Ga2AlN2Sb (space group P3m1); DFT-PBEsol; cell volume V (6 atoms): 94.67 Å³
In2Pd4Zr3 (space group P-3m1, #164); HISS; volume of the unit cell: 164.1 Å³; number of formula units Z: 1; volume per atom: 18.23 Å³
AuMg5 (space group P-62m); DFT-PBEsol; unit cell volume: 118.3 Å³; number of formula units Z: 1
GeMg4S5 (space group I4, #79); PET-MAD-S 1.6 (machine-learned potential); cell volume V: 367.1 Å³; number of atoms in the cell: 20; volume per atom: 18.36 Å³
Sc4TcGa (space group P21/m); DFT-r2SCAN; cell volume (Z = 2): 240.4 Å³
Ba3MgMnO6 (space group R-3c, #167); PBE+U; unit cell volume (hexagonal axes): 1007 Å³; number of formula units Z: 6
ThIrIn5 (space group P4/mmm); DFT-r2SCAN; unit cell volume: 167.2 Å³; number of atoms in the cell: 7; volume per atom: 23.89 Å³
At3FrRb2 (space group P-3m1, #164); r2SCAN+rVV10; unit-cell volume (6 atoms): 333.7 Å³